formula  space group  theory  result
WRuAl  No. 63  r2SCAN  orbital-resolved DOS at E$_{F}$ for W 5d (eV⁻¹ per W atom) 0.42; orbital-resolved DOS at E$_{F}$ for Ru 4d (eV⁻¹ per Ru atom) 0.41; orbital-resolved DOS at E$_{F}$ for Al 3p (eV⁻¹ per Al atom) 0.13
PbSnSb2Te2  P3m1  HSE06  theoretical smallest valence-to-conduction band separation at the same k-point 0.54 eV